Calculated properties

At the r2SCAN level, BiAlPt2Hf2 in I-42d, #122 shows a mean longitudinal polar phonon of 22 meV.
At the r2SCAN level, InRhNiY in F-43m, #216 shows a nearest neighbours (Ni–In) of 2.84 Å, a nearest neighbours (Y–Ni) of 2.84 Å and a nearest neighbours (Y–Rh) of 2.84 Å.
According to r2SCAN, GaRhFeNb in F-43m, #216 has a nearest neighbours (Fe–Ga) of 2.64 Å, a nearest neighbours (Nb–Fe) of 2.64 Å and a nearest neighbours (Nb–Rh) of 2.64 Å.
At the r2SCAN level, Bi2MgInO6 in R3 shows a volume of 14 Å³ per atom.
According to r2SCAN, VCu3Te3S in R3m, #160 has a largest shear thickness coupling k2 of 1.1 %, a largest clamped film e31f of 0.19 C/m² and a largest harvesting figure of 0.41 GPa.
According to rVV10, C6H4ClNO2 in P1 (at 2 GPa) has a lowest optical phonon at the zone centre (negative if imaginary) of 80.29 cm⁻¹.
According to r2SCAN, Zr3Ni in I-42m has a volume of 20 Å³ per atom.
According to r2SCAN, Y2SbS in Pnma, #62 has a net moment of 0.0 μB per atom.